First-principles data

r2SCAN gives Zr6Co2N in P21/c a net magnetic moment of 0.00 μB per formula unit.
r2SCAN gives InVO3 in Pm-3m (remark: the magnetic order is undecided) a magnetic moment of 1.17 μB/formula unit.
rVV10 predicts that CoZnI₃Br in P1, no. 1 (remark: another spin order may be lower) has a magnetic moment per formula unit of 3.0 μB.
HSE06 predicts that Sr2H2Te in P-3m1 has a total spin moment of 0.00 μB per formula unit.
r2SCAN+rVV10 predicts that Cs₂BaO₂ in Pbcn, no. 60 has a total magnetization per formula unit of 0.00 Bohr magnetons.
r2SCAN+U+rVV10 gives Li₃V₂Mo₄O₁₁ in C2/m, no. 12 a total spin moment of 0.00 μB per formula unit.
optB88-vdW gives CeMoO₄Cl in Pc, no. 7 a magnetic moment of 0.99 μB/formula unit.
r2SCAN predicts that Sc₄Ga₂O in I4/mmm, no. 139 has a magnetic moment of 0.00 μB per formula unit.
HSE06 predicts that CdZn₂S₃ in Cmc2₁, no. 36 has a total magnetic moment per formula unit of 0.00 μB.
r2SCAN gives Ti13In3 in Amm2 (remark: the magnetic order is undecided) a net moment of 1.47 μB/formula unit.
r2SCAN predicts that UW₃N₆ in P6₃/mcm, no. 193 has a net moment of 0.00 μB/formula unit.
SCAN predicts that WTi₂Se₆ in P-31m, no. 162 (remark: another spin order may be lower) has a magnetic moment of 2.00 μB/formula unit.
r2SCAN predicts that RbK₂VO₄ in Cc, no. 9 has a total magnetic moment of 0.00 μB/formula unit.
r2SCAN+rVV10 gives KTiF2Cl2 in P4/mmm (remark: another spin order may be lower) a total magnetic moment per formula unit of 1.00 μB.
r2SCAN predicts that Mg₃NbO₄N in P1, no. 1 has a total magnetization per formula unit of 0.00 Bohr magnetons.
r2SCAN gives CaLaRhCo in Amm2, no. 38 (remark: doubtful: it relaxed to a cell whose proportions differ from the given one's by over 8%; another spin order may be lower) a net magnetic moment of 1.47 μB per formula unit.
r2SCAN+rVV10 gives defect chalcopyrite CdAl₂Te₄ a magnetic moment of 0.00 μB per formula unit.
r2SCAN gives Rh₂CrGe in Fm-3m, no. 225 a net moment of 4.0 μB/formula unit.
PBEsol predicts that K₂LiCoH₆ in Fm-3m, no. 225 has a net moment per formula unit of 0.00 μB.
r2SCAN+U predicts that Cu₂SiO₄ in I4₁/amd, no. 141 has a magnetic moment per formula unit of 0.00 μB.
PBE predicts that BaLaPt in Cmcm, no. 63 has a magnetic moment of 0.00 μB per formula unit.
r2SCAN gives NbNi₂Zn in P6₃/mmc, no. 194 a magnetic moment of 0.00 μB per formula unit.
HISS predicts that Co5Al3 in P3m1 (remark: another spin order may be lower) has a total magnetization per formula unit of 9.47 Bohr magnetons.
r2SCAN predicts that LuW4N in I4/mmm has a magnetic moment per formula unit of 0.00 μB.
HSE06 predicts that Pu3Ga in Pm-3m (remark: not the ground state) has a net moment of 17.45 μB/formula unit.
r2SCAN predicts that Si₂B₃O₆N in R32, no. 155 has a magnetic moment of 0.00 μB per formula unit.
r2SCAN+rVV10 predicts that Rb₂CeAcSe₄ in P2/m, no. 10 has a magnetic moment of 0.00 μB per formula unit.
r2SCAN predicts that Pb₂FePaO₈ in Cmmm, no. 65 has a total magnetic moment of 0.00 μB/formula unit.
r2SCAN+rVV10 gives La₃InC₂₄ in P-6m2, no. 187 (remark: the magnetic order is undecided) a total spin moment of 0.14 μB/formula unit.
r2SCAN gives UPS in P4/nmm, no. 129 a net magnetic moment of 2.5 μB per formula unit.
PBE gives rock salt CoH (remark: other calculations of this phase find no net moment) a magnetic moment of 1.18 μB per formula unit.
LDA+U predicts that Mg₃MnSe₂Te₂ in R3m, no. 160 (remark: not the ground state) has a magnetic moment of 5.00 μB/formula unit.